Simulation summary

r2SCAN+rVV10 predicts that O3Pb2 (R-3) (calculated at 300 K) has an a-axis lattice thermal conductivity of a single 100 nm grain of 3.1 W/(m·K), a lattice contribution to the thermal conductivity along b within one grain of size 100 nm of 3.1 W/(m·K) and a lattice thermal conductivity along the c axis within a single 100 nm grain of 1.1 W/(m·K).
r2SCAN+U predicts that MnAuO3 (P21/m) (at 600 K) has an a-axis lattice thermal conductivity of a single 100 nm grain of 4.5 W/(m·K), a lattice contribution to the thermal conductivity along b within one grain of size 100 nm of 12 W/(m·K) and a lattice thermal conductivity along the c axis within a single 100 nm grain of 5.8 W/(m·K).
DFT (r2SCAN) predicts that HoPS4 (I41/acd) (calculated at 600 K) has an a-axis lattice thermal conductivity of a single 100 nm grain of 0.64 W/(m·K), a lattice contribution to the thermal conductivity along b within one grain of size 100 nm of 0.64 W/(m·K) and a lattice thermal conductivity along the c axis within a single 100 nm grain of 0.72 W/(m·K).
DFT (r2SCAN) predicts that RbPt(SO4)2 (P-1) (at 300 K) has an a-axis lattice thermal conductivity of a single 100 nm grain of 2.5 W/(m·K), a lattice contribution to the thermal conductivity along b within one grain of size 100 nm of 0.63 W/(m·K) and a lattice thermal conductivity along the c axis within a single 100 nm grain of 0.96 W/(m·K).
DFT (r2SCAN) predicts that BO9Tb3W (P63) (calculated at 600 K) has an a-axis lattice thermal conductivity of a single 100 nm grain of 1.5 W/(m·K), a lattice contribution to the thermal conductivity along b within one grain of size 100 nm of 1.5 W/(m·K) and a lattice thermal conductivity along the c axis within a single 100 nm grain of 1.8 W/(m·K).
r2SCAN+rVV10 gives In2SeSn (I-42d) (calculated at 600 K) an a-axis lattice thermal conductivity of a single 100 nm grain of 1.2 W/(m·K), a lattice contribution to the thermal conductivity along b within one grain of size 100 nm of 1.2 W/(m·K) and a lattice thermal conductivity along the c axis within a single 100 nm grain of 1.1 W/(m·K).
r2SCAN+rVV10 gives Al2SSe2 (I41md) (calculated at 300 K) an a-axis lattice thermal conductivity of a single 100 nm grain of 2.6 W/(m·K), a lattice contribution to the thermal conductivity along b within one grain of size 100 nm of 2.6 W/(m·K) and a lattice thermal conductivity along the c axis within a single 100 nm grain of 1.8 W/(m·K).
DFT (r2SCAN) gives matlockite-type BaClF (P4/nmm) (at 600 K) an a-axis lattice thermal conductivity of a single 100 nm grain of 1.4 W/(m·K), a lattice contribution to the thermal conductivity along b within one grain of size 100 nm of 1.4 W/(m·K) and a lattice thermal conductivity along the c axis within a single 100 nm grain of 0.92 W/(m·K).
r2SCAN+U predicts that pseudobrookite-type FeO5Ti2 (calculated at 600 K) has an a-axis lattice thermal conductivity of a single 100 nm grain of 3.6 W/(m·K), a lattice contribution to the thermal conductivity along b within one grain of size 100 nm of 3.0 W/(m·K) and a lattice thermal conductivity along the c axis within a single 100 nm grain of 3.0 W/(m·K).
r2SCAN+rVV10 gives GaInSe2Te2Zn (P1) (calculated at 300 K) an a-axis lattice thermal conductivity of a single 100 nm grain of 2.2 W/(m·K), a lattice contribution to the thermal conductivity along b within one grain of size 100 nm of 2.4 W/(m·K) and a lattice thermal conductivity along the c axis within a single 100 nm grain of 3.0 W/(m·K).
r2SCAN+rVV10 predicts that PtS2 (P63mc) (calculated at 600 K) has an a-axis lattice thermal conductivity of a single 100 nm grain of 29 W/(m·K), a lattice contribution to the thermal conductivity along b within one grain of size 100 nm of 29 W/(m·K) and a lattice thermal conductivity along the c axis within a single 100 nm grain of 0.80 W/(m·K).
r2SCAN+rVV10 gives C2N2NiS2 (C2/m) (calculated at 300 K) a lattice thermal conductivity along the c axis within a single 100 nm grain of 1.5 W/(m·K).
r2SCAN+rVV10 predicts that Ba4HfAs4 (P42/nmc) (at 300 K) has an a-axis lattice thermal conductivity of a single 100 nm grain of 0.91 W/(m·K), a lattice contribution to the thermal conductivity along b within one grain of size 100 nm of 0.91 W/(m·K) and a lattice thermal conductivity along the c axis within a single 100 nm grain of 0.88 W/(m·K).
r2SCAN+U gives CoMn4O8 (C2/m) (calculated at 600 K) an a-axis lattice thermal conductivity of a single 100 nm grain of 5.2 W/(m·K), a lattice contribution to the thermal conductivity along b within one grain of size 100 nm of 6.7 W/(m·K) and a lattice thermal conductivity along the c axis within a single 100 nm grain of 2.4 W/(m·K).
DFT (r2SCAN) predicts that HgMgS2 (Pna21) (calculated at 300 K) has an a-axis lattice thermal conductivity of a single 100 nm grain of 0.72 W/(m·K), a lattice contribution to the thermal conductivity along b within one grain of size 100 nm of 0.75 W/(m·K) and a lattice thermal conductivity along the c axis within a single 100 nm grain of 0.77 W/(m·K).
r2SCAN+rVV10 predicts that Ba5SeTe4 (Immm) (calculated at 300 K) has an a-axis lattice thermal conductivity of a single 100 nm grain of 3.3 W/(m·K), a lattice contribution to the thermal conductivity along b within one grain of size 100 nm of 3.6 W/(m·K) and a lattice thermal conductivity along the c axis within a single 100 nm grain of 2.6 W/(m·K).
DFT (r2SCAN) gives Ga2MgO6Te (C2/c) (calculated at 300 K) an a-axis lattice thermal conductivity of a single 100 nm grain of 4.4 W/(m·K), a lattice contribution to the thermal conductivity along b within one grain of size 100 nm of 3.7 W/(m·K) and a lattice thermal conductivity along the c axis within a single 100 nm grain of 6.1 W/(m·K).
DFT (r2SCAN) predicts that As2H2KO8Sc (C2/c) (calculated at 300 K) has an a-axis lattice thermal conductivity of a single 100 nm grain of 0.95 W/(m·K), a lattice contribution to the thermal conductivity along b within one grain of size 100 nm of 1.2 W/(m·K) and a lattice thermal conductivity along the c axis within a single 100 nm grain of 1.6 W/(m·K).
DFT (r2SCAN) gives B2CaO6Pd (R-3) (calculated at 600 K) an a-axis lattice thermal conductivity of a single 100 nm grain of 6.3 W/(m·K), a lattice contribution to the thermal conductivity along b within one grain of size 100 nm of 6.3 W/(m·K) and a lattice thermal conductivity along the c axis within a single 100 nm grain of 2.7 W/(m·K).
r2SCAN+U predicts that LuO4W (P2/c) (calculated at 600 K) has an a-axis lattice thermal conductivity of a single 100 nm grain of 3.1 W/(m·K), a lattice contribution to the thermal conductivity along b within one grain of size 100 nm of 2.1 W/(m·K) and a lattice thermal conductivity along the c axis within a single 100 nm grain of 3.1 W/(m·K).
DFT (r2SCAN) gives AsCdGaS (R3m) (calculated at 600 K) an a-axis lattice thermal conductivity of a single 100 nm grain of 4.0 W/(m·K), a lattice contribution to the thermal conductivity along b within one grain of size 100 nm of 4.0 W/(m·K) and a lattice thermal conductivity along the c axis within a single 100 nm grain of 2.7 W/(m·K).
DFT (r2SCAN) predicts that GeInNbO6 (P42nm) (calculated at 300 K) has an a-axis lattice thermal conductivity of a single 100 nm grain of 7.4 W/(m·K), a lattice contribution to the thermal conductivity along b within one grain of size 100 nm of 7.4 W/(m·K) and a lattice thermal conductivity along the c axis within a single 100 nm grain of 6.5 W/(m·K).
DFT (r2SCAN) predicts that γ-O8P2Zn3 (calculated at 300 K) has an a-axis lattice thermal conductivity of a single 100 nm grain of 1.5 W/(m·K), a lattice contribution to the thermal conductivity along b within one grain of size 100 nm of 0.91 W/(m·K) and a lattice thermal conductivity along the c axis within a single 100 nm grain of 1.4 W/(m·K).
r2SCAN+U gives AlFeO5Ti (Cmc21) (calculated at 300 K) an a-axis lattice thermal conductivity of a single 100 nm grain of 6.0 W/(m·K), a lattice contribution to the thermal conductivity along b within one grain of size 100 nm of 5.2 W/(m·K) and a lattice thermal conductivity along the c axis within a single 100 nm grain of 6.0 W/(m·K).